1. Hf2IrGe2 (P4/mbm): r²SCAN elastic constant (C11) 309 GPa, elastic constant (C12) 132 GPa, elastic constant (C13) 131 GPa, elastic constant (C33) 232 GPa, elastic constant (C44) 101 GPa, elastic constant (C66) 117 GPa
2. K3NdP2S8 (P21/c): r2SCAN+rVV10 elastic constant (C46) 6.0 GPa
3. C6H16Cu2N2O12 (P-1): r2SCAN+rVV10 elastic constant (C45) -6.9 GPa, elastic constant (C46) -2.4 GPa, elastic constant (C56) 5.8 GPa
4. pyrochlore Mn2In2O7: r2SCAN+U elastic constant (C11) 389 GPa, elastic constant (C12) 134 GPa, elastic constant (C44) 99.4 GPa